DFT results

PBEsol run on AlB2-type TaB2 in P6/mmm, at 6 GPa finished: entropy at 298.15 K = 45.96 J/(mol K); vs lab value: TaB2 (P6/mmm) at ambient pressure: standard entropy 44.4 J/(mol K) (298 K)
PBEsol run on hexagonal RhAl3 in P-6m2, hexagonal finished: entropy at 298.15 K = 107.92 J/(mol K)
PBEsol run on hexagonal BaAuAs in P63/mmc, hexagonal finished: entropy at 298.15 K = 139.92 J/(mol K)
PET-OMAD-S (machine-learned potential) run on NaAlSi in P4/nmm, at 6 GPa finished: entropy at 298.15 K = 74.34 J/(mol K)
PET-OMAD-S (machine-learned potential) run on Mg3Sb2 in P-3m1 finished: entropy at 298.15 K = 185.60 J/(mol K); vs lab value: standard entropy 136.7 J/(mol K) (298 K)
PET-OMAD-S (machine-learned potential) run on KLiSe in P4/nmm finished: entropy at 298.15 K = 103.71 J/(mol K)
PBEsol run on hexagonal KAuTe in P63/mmc, hexagonal finished: entropy at 298.15 K = 149.25 J/(mol K)
PBEsol run on Sr2PI in R-3m finished: entropy at 298.15 K = 167.76 J/(mol K)